Calculated properties

r2SCAN predicts that Zr3Ti2Zn3 (Immm) has a Fermi-level DOS projected onto Zr 4d orbitals (per eV per Zr atom) of 0.63, a Fermi-level DOS projected onto Ti 3d orbitals (per eV per Ti atom) of 0.68 and a Fermi-level DOS projected onto Zn 3d orbitals (per eV per Zn atom) of 0.010.
r2SCAN gives Y9Pt13 (C2/m) a Fermi-level DOS projected onto Y 4d orbitals (per eV per Y atom) of 0.36 and a Fermi-level DOS projected onto Pt 5d orbitals (per eV per Pt atom) of 0.14.
r2SCAN predicts that LaNi2Ga2 (I4/mmm) has a Fermi-level DOS projected onto La 5d orbitals (per eV per La atom) of 1.07, a Fermi-level DOS projected onto La 4f orbitals (per eV per La atom) of 0.095, a Fermi-level DOS projected onto Ni 3d orbitals (per eV per Ni atom) of 0.75, a Fermi-level DOS projected onto Ga 4s orbitals (per eV per Ga atom) of 0.057 and a Fermi-level DOS projected onto Ga 4p orbitals (per eV per Ga atom) of 0.65.
r2SCAN predicts that hcp Hf (P63/mmc) has a Fermi-level DOS projected onto Hf 5d orbitals (per eV per Hf atom) of 0.54.
r2SCAN predicts that NbNi6Zn5 (P2/m) has a Fermi-level DOS projected onto Nb 4d orbitals (per eV per Nb atom) of 0.95, a Fermi-level DOS projected onto Ni 3d orbitals (per eV per Ni atom) of 0.49 and a Fermi-level DOS projected onto Zn 3d orbitals (per eV per Zn atom) of 0.009.
r2SCAN gives Ta3B2 (P4/mbm) a Fermi-level DOS projected onto Ta 5d orbitals (per eV per Ta atom) of 0.31 and a Fermi-level DOS projected onto B 2p orbitals (per eV per B atom) of 0.079.
r2SCAN gives La5Pt2Si2 (Cmce) a Fermi-level DOS projected onto La 5d orbitals (per eV per La atom) of 1.06, a Fermi-level DOS projected onto La 4f orbitals (per eV per La atom) of 0.11, a Fermi-level DOS projected onto Pt 5d orbitals (per eV per Pt atom) of 0.16 and a Fermi-level DOS projected onto Si 3p orbitals (per eV per Si atom) of 0.33.
r2SCAN predicts that Fe5As (Cmmm) has a Fermi-level DOS projected onto Fe 3d orbitals (per eV per Fe atom) of 0.64, a Fermi-level DOS projected onto As 4s orbitals (per eV per As atom) of 0.034 and a Fermi-level DOS projected onto As 4p orbitals (per eV per As atom) of 0.31.
r2SCAN+rVV10 predicts that Cs3Sc2US6 (C2/m) has a Fermi-level DOS projected onto Sc 3d orbitals (per eV per Sc atom) of 0.11, a Fermi-level DOS projected onto U 6d orbitals (per eV per U atom) of 0.072, a Fermi-level DOS projected onto U 5f orbitals (per eV per U atom) of 1.40 and a Fermi-level DOS projected onto S 3p orbitals (per eV per S atom) of 0.014.
r2SCAN gives MnZn3 (P63/mmc) a Fermi-level DOS projected onto Mn 3d orbitals (per eV per Mn atom) of 0.73 and a Fermi-level DOS projected onto Zn 3d orbitals (per eV per Zn atom) of 0.010.
r2SCAN predicts that Y2RhPd (P4/mmm) has a Fermi-level DOS projected onto Y 4d orbitals (per eV per Y atom) of 0.53, a Fermi-level DOS projected onto Rh 4d orbitals (per eV per Rh atom) of 0.61 and a Fermi-level DOS projected onto Pd 4d orbitals (per eV per Pd atom) of 0.15.
r2SCAN predicts that Mo2Ru3Ga (P4/mmm) has a Fermi-level DOS projected onto Mo 4d orbitals (per eV per Mo atom) of 0.92, a Fermi-level DOS projected onto Ru 4d orbitals (per eV per Ru atom) of 0.85, a Fermi-level DOS projected onto Ga 4s orbitals (per eV per Ga atom) of 0.034 and a Fermi-level DOS projected onto Ga 4p orbitals (per eV per Ga atom) of 0.17.
r2SCAN gives YbPtGe (Pnma) a Fermi-level DOS projected onto Yb 5d orbitals (per eV per Yb atom) of 0.38, a Fermi-level DOS projected onto Yb 4f orbitals (per eV per Yb atom) of 1.56, a Fermi-level DOS projected onto Pt 5d orbitals (per eV per Pt atom) of 0.28, a Fermi-level DOS projected onto Ge 4s orbitals (per eV per Ge atom) of 0.036 and a Fermi-level DOS projected onto Ge 4p orbitals (per eV per Ge atom) of 0.51.
r2SCAN+rVV10 gives Zr3Se2 (I4/mmm) a Fermi-level DOS projected onto Zr 4d orbitals (per eV per Zr atom) of 0.50 and a Fermi-level DOS projected onto Se 4p orbitals (per eV per Se atom) of 0.042.
r2SCAN predicts that Ni6RhZn2 (C2/m) has a Fermi-level DOS projected onto Ni 3d orbitals (per eV per Ni atom) of 0.94, a Fermi-level DOS projected onto Rh 4d orbitals (per eV per Rh atom) of 1.03 and a Fermi-level DOS projected onto Zn 3d orbitals (per eV per Zn atom) of 0.019.
r2SCAN gives LaNiAs2 (Cmcm) a Fermi-level DOS projected onto La 5d orbitals (per eV per La atom) of 0.26, a Fermi-level DOS projected onto La 4f orbitals (per eV per La atom) of 0.12, a Fermi-level DOS projected onto Ni 3d orbitals (per eV per Ni atom) of 0.65, a Fermi-level DOS projected onto As 4s orbitals (per eV per As atom) of 0.042 and a Fermi-level DOS projected onto As 4p orbitals (per eV per As atom) of 0.30.
r2SCAN predicts that Fe2Pd3Pt2 (Cmmm) has a Fermi-level DOS projected onto Fe 3d orbitals (per eV per Fe atom) of 0.82, a Fermi-level DOS projected onto Pd 4d orbitals (per eV per Pd atom) of 0.42 and a Fermi-level DOS projected onto Pt 5d orbitals (per eV per Pt atom) of 0.35.
r2SCAN predicts that LaScIr (P4/nmm) has a Fermi-level DOS projected onto La 5d orbitals (per eV per La atom) of 1.39, a Fermi-level DOS projected onto La 4f orbitals (per eV per La atom) of 0.080, a Fermi-level DOS projected onto Sc 3d orbitals (per eV per Sc atom) of 0.91 and a Fermi-level DOS projected onto Ir 5d orbitals (per eV per Ir atom) of 0.30.
r2SCAN gives CaMg3Rh (P21/m) a Fermi-level DOS projected onto Ca 3d orbitals (per eV per Ca atom) of 0.38 and a Fermi-level DOS projected onto Rh 4d orbitals (per eV per Rh atom) of 0.38.
r2SCAN gives Mg6Ni2Rh (Immm) a Fermi-level DOS projected onto Ni 3d orbitals (per eV per Ni atom) of 0.57 and a Fermi-level DOS projected onto Rh 4d orbitals (per eV per Rh atom) of 0.48.
r2SCAN gives CaCu5In (R-3m) a Fermi-level DOS projected onto Ca 3d orbitals (per eV per Ca atom) of 0.35, a Fermi-level DOS projected onto Cu 3d orbitals (per eV per Cu atom) of 0.11, a Fermi-level DOS projected onto In 5s orbitals (per eV per In atom) of 0.060 and a Fermi-level DOS projected onto In 5p orbitals (per eV per In atom) of 0.75.
r2SCAN gives La6Pd13Zn4 (Im-3m) a Fermi-level DOS projected onto La 5d orbitals (per eV per La atom) of 0.64, a Fermi-level DOS projected onto La 4f orbitals (per eV per La atom) of 0.058, a Fermi-level DOS projected onto Pd 4d orbitals (per eV per Pd atom) of 0.10 and a Fermi-level DOS projected onto Zn 3d orbitals (per eV per Zn atom) of 0.007.
r2SCAN gives MgAg2Ga6 (P21/c) a Fermi-level DOS projected onto Ag 4d orbitals (per eV per Ag atom) of 0.065, a Fermi-level DOS projected onto Ga 4s orbitals (per eV per Ga atom) of 0.094 and a Fermi-level DOS projected onto Ga 4p orbitals (per eV per Ga atom) of 0.31.
r2SCAN predicts that V12GaGe3 (Pmmm) has a Fermi-level DOS projected onto V 3d orbitals (per eV per V atom) of 1.41, a Fermi-level DOS projected onto Ga 4s orbitals (per eV per Ga atom) of 0.016, a Fermi-level DOS projected onto Ga 4p orbitals (per eV per Ga atom) of 0.30, a Fermi-level DOS projected onto Ge 4s orbitals (per eV per Ge atom) of 0.017 and a Fermi-level DOS projected onto Ge 4p orbitals (per eV per Ge atom) of 0.18.